First-principles data

compound	symmetry	functional	averaged hole mass from the r2SCAN meta-GGA [m_0]	electron density-of-states effective mass [m_0]	electron effective mass in the lightest direction [m_0]	maximum directional electron effective mass [m_0]	energy of the next band above the CBM at the same k-point, relative to the CBM [eV]	hole density-of-states effective mass [m_0]
triclinic Sr₂BiTaO₆ (strontium bismuth tantalum oxide)	P1̄	a calculation of effective masses (r²SCAN on HSE06's structure, without spin-orbit coupling)	0.97	0.72	0.57	1.10	0.32	1.23
tetragonal SrBi₂O₄ (strontium bismuth oxide)	I4/mmm	a calculation of effective masses (r²SCAN on HSE06's structure, without spin-orbit coupling)	1.20	0.46	0.26	1.60	2.99	2.49
rhombohedral Ba₂CdWO₆ (barium cadmium tungsten oxide)	R3̄	a calculation of effective masses (r²SCAN on HSE06's structure, without spin-orbit coupling)	0.97	4.12	1.96	2.05	0.65	7.91